Simulation summary

## CdSb2Sr in P4/nmm
PET-OMAD-S (machine-learned potential) results
Γ-point frequency of the computational cell's topmost phonon branch: 155.9 cm⁻¹

## Ca2H3Cl in P-3m1
PBEsol results
remark: doubtful: it relaxed to a cell whose proportions differ from the given one's by over 8%
Γ-point frequency of the computational cell's topmost phonon branch: 1135 cm⁻¹